## C9H12O3 (space group P-1)
r2SCAN+rVV10 results
hole mass along an axis tilted 3° from [1−10]: 2.6 mₑ
hole effective mass m_h* at 10° from [001]: 7.8 mₑ

## AuGeZn2 (space group P4/mmm)
PET-OMAD-S (machine-learned potential) results
formation energy from the elements: -0.01 eV atom⁻¹

## CsNaCd2Sb2 (space group P-3m1), (11-20) surface, 9.7 Å film
HSE results
remark: doubtful: this k-mesh is coarse for a metal
surface ionization potential (IP): 3.77 eV

## BiNb3O9 (space group P21/m)
r²SCAN results
energy offset between the first and second valence bands: 0.16 eV

## Ba8Hf3Sb4O24 (space group Cmmm), (010) surface
r²SCAN results
surface energy σ: 1.10 J/m^2

## Al3CoLa (space group Pnma)
r²SCAN results
Al 3p orbital occupancy per atom: 2.1
Al 3p-band center vs. E_F (occupied states): -3.09 eV

## FNbO3Tl2 (space group I4mm), ε_[100] = -1.5%, uniaxial
r²SCAN results
remark: doubtful
shortest Nb–neighbor distance in the first coordination shell: 1.823 Å

## AuLa2OP2 (space group C2/m), neutral vacancy on the gold sublattice, Au-rich conditions
r²SCAN results
unrelaxed E_form: 1.06 eV

## GeSi5Ti2V (space group C2)
PET-MAD-S 1.6 (machine-learned potential) results
lowest zone-centre optic mode frequency (negative when imaginary): 139.2 cm-1

## scandium(II) oxide (space group Pmmn)
r²SCAN results
λ_ep: 0.21
proportion of the total e-ph coupling strength λ carried by the three lowest-lying branches: 10 %
SC transition temperature (Tc): 0.00 K
anisotropic superconducting transition temperature: 0.00 K
phonon-enhanced Sommerfeld coefficient: 1.2 mJ/(K² mol of formula units)
electronic density of states N(E_F) for both spin directions: 0.21 per eV per atom

## N4NbTa7 (space group P3m1), neutral vacancy on the tantalum sublattice (site 1 of 7), 48-atom supercell
GGA-PBEsol results
density of states within about 0.4 eV of the Fermi energy: 0.409 states/eV per atom

## NiPdTiZn (space group I-4m2)
r²SCAN results
Zn-site V_zz: -0.27 ×10²¹ V/m²
η_Q(Zn): 0.00
Zn NQCC (absolute value): 0.807 MHz
position of the highest-frequency peak in the zinc NQR spectrum: 0.242 MHz

## Ga5InSb6 (space group P3m1)
GGA-PBEsol results
lowest zone-centre optic mode frequency (negative when imaginary): 26.20 cm-1

## amorphous Al15Si7.3Hf6.3Ta6.3O65.2
r2SCAN+rVV10 results
remark: a learned potential made the glass; this method failed its lab check; its conductivities tend to be low
vibrational thermal conductivity at 100 K in the Allen–Feldman model: 0.365 W/(m·K)
vibrational thermal conductivity at 150 K in the Allen–Feldman model: 0.527 W/(m·K)
vibrational thermal conductivity at 200 K in the Allen–Feldman model: 0.648 W/(m·K)
vibrational thermal conductivity at 250 K in the Allen–Feldman model: 0.738 W/(m·K)
vibrational thermal conductivity at 400 K in the Allen–Feldman model: 0.893 W/(m·K)
vibrational thermal conductivity at 500 K in the Allen–Feldman model: 0.946 W/(m·K)

## LuOPZn (space group R-3m)
perturbation theory (r2SCAN) results
ion-clamped dielectric constant passed to AMSET: 7.8

## Al2YZn10 (space group Fmmm)
r²SCAN results
average volume per atom: 15.5 Å³/atom